Computed values

tetragonal CePt2Ge2 in P4/nmm by r²SCAN → states at the Fermi level per eV per atom of its element (Ce 5d) 0.61, states at the Fermi level per eV per atom of its element (Ce 4f) 0.72, states at the Fermi level per eV per atom of its element (Pt 5d) 0.33, states at the Fermi level per eV per atom of its element (Ge 4s) 0.056, states at the Fermi level per eV per atom of its element (Ge 4p) 0.35
orthorhombic ordered Li2BaGe0.5Si0.5 in Pmm2 by r²SCAN → states at the Fermi level per eV per atom of its element (Ba 5d) 0.11, states at the Fermi level per eV per atom of its element (Ge 4s) 0.002, states at the Fermi level per eV per atom of its element (Ge 4p) 0.16, states at the Fermi level per eV per atom of its element (Si 3p) 0.15
L21 ScNi2Al by r²SCAN → states at the Fermi level per eV per atom of its element (Sc 3d) 0.42, states at the Fermi level per eV per atom of its element (Ni 3d) 0.56, states at the Fermi level per eV per atom of its element (Al 3p) 0.39
triclinic Ba4Al3TiO4(PO4)4F4 in P-1 by r²SCAN → states at the Fermi level per eV per atom of its element (Ba 5d) 0.005, states at the Fermi level per eV per atom of its element (Al 3p) 0.005, states at the Fermi level per eV per atom of its element (Ti 3d) 0.12, states at the Fermi level per eV per atom of its element (P 3p) 0.002, states at the Fermi level per eV per atom of its element (O 2p) 0.12, states at the Fermi level per eV per atom of its element (F 2p) 0.016
monoclinic CaCu2GaF8 in C2/m by r2SCAN+U → states at the Fermi level per eV per atom of its element (Ca 3d) 0.019, states at the Fermi level per eV per atom of its element (Cu 3d) 2.49, states at the Fermi level per eV per atom of its element (Ga 4s) 0.017, states at the Fermi level per eV per atom of its element (Ga 4p) 0.013, states at the Fermi level per eV per atom of its element (F 2p) 0.091
YNi2B2C in I4/mmm by r²SCAN → states at the Fermi level per eV per atom of its element (Y 4d) 0.57, states at the Fermi level per eV per atom of its element (Ni 3d) 0.82, states at the Fermi level per eV per atom of its element (B 2p) 0.26, states at the Fermi level per eV per atom of its element (C 2p) 0.10
rhombohedral Mg4PtCu2 in R-3m by r²SCAN → states at the Fermi level per eV per atom of its element (Pt 5d) 0.14, states at the Fermi level per eV per atom of its element (Cu 3d) 0.048
tetragonal Ta2WRu5B2 in P4/mbm by r²SCAN → states at the Fermi level per eV per atom of its element (Ta 5d) 0.34, states at the Fermi level per eV per atom of its element (W 5d) 0.65, states at the Fermi level per eV per atom of its element (Ru 4d) 0.17, states at the Fermi level per eV per atom of its element (B 2p) 0.021
Sc6Rh2Sn in Immm by r²SCAN → states at the Fermi level per eV per atom of its element (Sc 3d) 0.83, states at the Fermi level per eV per atom of its element (Rh 4d) 0.18, states at the Fermi level per eV per atom of its element (Sn 5s) 0.010, states at the Fermi level per eV per atom of its element (Sn 5p) 0.11
monoclinic Li3CeTh2Te6 in C2/m by r2SCAN+rVV10 → states at the Fermi level per eV per atom of its element (Ce 5d) 1.06, states at the Fermi level per eV per atom of its element (Ce 4f) 2.08, states at the Fermi level per eV per atom of its element (Th 6d) 1.54, states at the Fermi level per eV per atom of its element (Th 5f) 0.36, states at the Fermi level per eV per atom of its element (Te 5s) 0.005, states at the Fermi level per eV per atom of its element (Te 5p) 0.11
orthorhombic TaNb5W6 in Immm by r²SCAN → states at the Fermi level per eV per atom of its element (Ta 5d) 0.47, states at the Fermi level per eV per atom of its element (Nb 4d) 0.45, states at the Fermi level per eV per atom of its element (W 5d) 0.59
tetragonal Sr2AuSn in P4/mmm by r²SCAN → states at the Fermi level per eV per atom of its element (Sr 4d) 0.33, states at the Fermi level per eV per atom of its element (Au 5d) 0.044, states at the Fermi level per eV per atom of its element (Sn 5s) 0.037, states at the Fermi level per eV per atom of its element (Sn 5p) 0.78
Y2HfAg in P4/mmm by r²SCAN → states at the Fermi level per eV per atom of its element (Y 4d) 0.89, states at the Fermi level per eV per atom of its element (Hf 5d) 1.20, states at the Fermi level per eV per atom of its element (Ag 4d) 0.035
TiNbFe4 in F-43m by r²SCAN → states at the Fermi level per eV per atom of its element (Ti 3d) 0.89, states at the Fermi level per eV per atom of its element (Nb 4d) 1.18, states at the Fermi level per eV per atom of its element (Fe 3d) 0.57
Sr2Pt in Pnnm by r²SCAN → states at the Fermi level per eV per atom of its element (Sr 4d) 0.23, states at the Fermi level per eV per atom of its element (Pt 5d) 0.036
hexagonal ScAl2 in P6_3/mmc by r²SCAN → states at the Fermi level per eV per atom of its element (Sc 3d) 1.03, states at the Fermi level per eV per atom of its element (Al 3p) 0.23
monoclinic TiV5C4 in C2/m by r²SCAN → states at the Fermi level per eV per atom of its element (Ti 3d) 0.28, states at the Fermi level per eV per atom of its element (V 3d) 0.89, states at the Fermi level per eV per atom of its element (C 2p) 0.069
orthorhombic NiRh6Ga5 in Immm by r²SCAN → states at the Fermi level per eV per atom of its element (Ni 3d) 0.80, states at the Fermi level per eV per atom of its element (Rh 4d) 0.30, states at the Fermi level per eV per atom of its element (Ga 4s) 0.009, states at the Fermi level per eV per atom of its element (Ga 4p) 0.065
VNiRuPt in Pmmm by r²SCAN → states at the Fermi level per eV per atom of its element (V 3d) 0.86, states at the Fermi level per eV per atom of its element (Ni 3d) 0.52, states at the Fermi level per eV per atom of its element (Ru 4d) 0.65, states at the Fermi level per eV per atom of its element (Pt 5d) 0.25
orthorhombic Ti2Zn3Ga3 in Pmmm by r²SCAN → states at the Fermi level per eV per atom of its element (Ti 3d) 0.88, states at the Fermi level per eV per atom of its element (Zn 3d) 0.011, states at the Fermi level per eV per atom of its element (Ga 4s) 0.010, states at the Fermi level per eV per atom of its element (Ga 4p) 0.13
monoclinic Ba4SbBr3 in P2/c by r2SCAN+rVV10 → states at the Fermi level per eV per atom of its element (Ba 5d) 0.77, states at the Fermi level per eV per atom of its element (Sb 5s) 0.014, states at the Fermi level per eV per atom of its element (Sb 5p) 0.081, states at the Fermi level per eV per atom of its element (Br 4p) 0.036
tetragonal VRh in P4/mmm by r²SCAN → states at the Fermi level per eV per atom of its element (V 3d) 1.46, states at the Fermi level per eV per atom of its element (Rh 4d) 0.40
orthorhombic ZnZrTe2 in Amm2 by r²SCAN → states at the Fermi level per eV per atom of its element (Zn 3d) 0.005, states at the Fermi level per eV per atom of its element (Zr 4d) 0.32, states at the Fermi level per eV per atom of its element (Te 5s) 0.005, states at the Fermi level per eV per atom of its element (Te 5p) 0.060
NiSi3P3 in P21 by r²SCAN → states at the Fermi level per eV per atom of its element (Ni 3d) 0.57, states at the Fermi level per eV per atom of its element (Si 3p) 0.20, states at the Fermi level per eV per atom of its element (P 3p) 0.16